Simulation summary

PET-OMAD-S (machine-learned potential) predicts that β-F2Pb has a bulk modulus of 68 GPa. In the lab, F2Pb (Fm-3m) shows a bulk modulus of 60.7 GPa (β).

PBEsol predicts that RuRh in P4/mmm has a bulk modulus of 323 GPa.